Within DFT (r2SCAN), orthorhombic Y-Mg-Pd compound YMg$_{2}$Pd (001) (Cmcm) (Mg-terminated, with YPd beneath) is found to have a scalar surface stress ½ Tr f (positive if tensile) of 1.2 N/m.
Within DFT (LDA), triclinic H$_{2}$InCl$_{5}$ (P1) (using the H$_{2}$GaCl$_{5}$ cell parameters) (remark: doubtful) is found to have a reciprocal of the direction-averaged inverse hole effective mass of 2.198 m_0.
Within DFT (r2SCAN), tetragonal ordered Ga$_{0.2}$Al$_{0.8}$P (I$\bar{4}$) ((110)-plane biaxial strain: +1%, cell clamped out of plane) is found to have a min. optical phonon freq. at Γ (imag. as negative) of 142.5 cm⁻¹, a mean electronic dielectric constant ε$_{∞}$ of 7.740 and a polarization-averaged long-wavelength refractive index of 2.782.
cubic CsMnCr(CN)$_{6}$ (F$\bar{4}$3m) was studied in DFT (r2SCAN), where its minimum C–N interatomic distance equals 1.16 Å, its minimum Cr–C interatomic distance equals 2.04 Å, its minimum Mn–N interatomic distance equals 2.20 Å and its minimum Cs–N interatomic distance equals 3.85 Å.
MgZn5Se6 (P3m1) was studied in DFT (r2SCAN), where its ΔE$_{f}$ equals -0.94 eV atom⁻¹.
Within r2SCAN + spin-orbit coupling, orthorhombic Sr$_{2}$GeS$_{4}$ (Pnma) is found to have a VB spin splitting of 0.00 meV, a k-linear spin-splitting coefficient of the valence band of 0.00 eV Å, a CB spin splitting of 0.00 meV and a spin-splitting coefficient α$_{CB}$ of 0.00 eV Å.
Within r2SCAN+rVV10, cubic Cs-K-Bi compound CsK$_{2}$Bi (Fm$\bar{3}$m) is found to have a Bi 6p orbital occupancy per atom of 4.8 and an occupied Bi 6p band center relative to the valence band maximum of -0.44 eV.
Mg on Al's site in GaAl4Sb5 (Imm2) (site 4d at 0 0.2 0.0, in the growth that favours it most) was studied in r2SCAN+rVV10 with HSE06 band edges, where its energy of defect formation with the Fermi level at the gap centre equals 0.17 eV.
orthorhombic Eu-Au-In compound EuAuIn$_{2}$ (Cmcm) was studied in DFT (r2SCAN), where its mean imaginary dielectric constant ε₂ due to interband transitions at wavelengths of 800 to 2500 nm equals 36.
Within DFT (r2SCAN), orthorhombic Au-Ag-Bi-In compound Au$_{3}$AgBi$_{2}$In$_{2}$ (Pmm2) (remark: doubtful: it includes the strain energy of another functional's geometry) is found to have an energy difference ΔE with respect to the Pmmm ordered configuration of -51.86 meV/atom.
tetragonal CaLuS$_{2}$ (calcium lutetium sulfide) (P4/mmm) (using the CaLaS$_{2}$ cell parameters) was studied in DFT (r2SCAN), where its calculated band gap equals 0.00 eV.
Within DFT (r2SCAN), orthorhombic La-Ag-Au compound La$_{4}$Ag$_{3}$Au (Pmm2) is found to have a ΔE$_{f}$ of -0.42 eV atom⁻¹.
Within DFT (r2SCAN), rhombohedral MgScAlO$_{4}$ (magnesium scandium aluminum oxide) (R3m) is found to have a maximum Pockels coefficient r$_{max}$ of 0.90 pm/V, a largest product of the cubed refractive index and the Pockels coefficient of 6.03 pm/V and a maximum n³r/ε with ε along the applied field of 0.49 pm/V.
Na2HgPb (F-43m) was studied in HSE06 + spin-orbit coupling, where its intrinsic Seebeck coefficient at 300 K with DOS scattering equals 10 μV K⁻¹, its intrinsic Seebeck coefficient at 600 K with DOS scattering equals 11 μV K⁻¹ and its intrinsic Seebeck coefficient at 900 K with DOS scattering equals 14 μV K⁻¹.
monolayer MoSSe (S side down) on Hf(0001) was studied in r2SCAN+rVV10 with HSE06 band edges (remark: this method failed a lab check: a barrier's change between two contacts, against spectra), where its n-type barrier height equals 0.801 eV and its p-type barrier height equals 1.146 eV.
Within hybrid DFT (HSE06), the point defect Sn$_{\mathrm{In}}$ in monoclinic InAlTe$_{3}$ (indium aluminum telluride) (Cc) is found to have a donor level (+1/0) above E$_{v}$ of 0.88 eV, a donor level (+1/0) below E$_{c}$ of 0.73 eV, an acceptor level (0/-1) above E$_{v}$ of 1.03 eV and an acceptor level (0/-1) below E$_{c}$ of 0.57 eV.
hexagonal ZrTiCS (P6$_{3}$mc) was studied in DFT (r2SCAN), where its size of the S NMR quadrupolar coupling C$_{Q}$ equals 4.06 MHz and its highest nuclear quadrupole resonance frequency of sulfur equals 2.03 MHz.
monoclinic Ga$_{3}$Br$_{5}$ (gallium bromide) (C2/m) was studied in r2SCAN+rVV10, where its cell volume per atom equals 31.7 A^3/atom.
Within DFT (r2SCAN), orthorhombic BiSc$_{2}$TaO$_{8}$ (bismuth scandium tantalum oxide) (Cmmm) is found to have a second-order elastic constant C$_{44}$ of 77.5 GPa, a second-order elastic constant C$_{55}$ of 107 GPa and a second-order elastic constant C$_{66}$ of 36.4 GPa.
tetragonal Ta-Ir-Au compound Ta$_{2}$IrAu (P4/mmm) was studied in DFT (r2SCAN), where its EFG asymmetry parameter η at the Ta site equals 0.00.
rhombohedral KInCr$_{2}$O$_{8}$ (potassium indium chromium oxide) (R$\bar{3}$) was studied in Boltzmann equation in r2SCAN, where its relative coherence contribution to the lattice thermal conductivity at 300 K (BTE, r2SCAN) equals 18.98 %, its κ$_{L}$ anisotropy (max/min) at 300 K from the r²SCAN phonon BTE equals 2.15, its 300 K lattice thermal conductivity (LTC) in the lowest-κ direction from r2SCAN Boltzmann transport calculations equals 0.82 W/(m K), its mean fractional phonon linewidth at T = 300 K from r²SCAN Boltzmann transport calculations equals 4.08 % and its r²SCAN-calculated mean κ$_{ph}$ at 300 K equals 1.5 W/(m K).
Within DFT (r2SCAN), hexagonal Y$_{3}$AuC$_{2}$ (yttrium gold carbide) (P6$_{3}$/mmc) is found to have a product of resistivity and electron mean free path along the least favourable axis of 786 ×10⁻¹⁶ Ω m².
the Bi(0001)–monoclinic tungsten trioxide-structured WO$_{3}$(001) interface was studied in r2SCAN+rVV10 (remark: this method failed a lab check: a work of adhesion's change between two substrates), where its ideal work of separation equals 0.47 J/m², its W$_{ad}$ (capped at 2γ_metal) equals 0.47 J/m² and its wetting angle θ equals 59 deg.
CaLaRh2 (Fm-3m) was studied in DFT (r2SCAN), where its real part of the dielectric constant at a wavelength of 633 nm equals -2.3 and its ε″(633 nm) equals 12.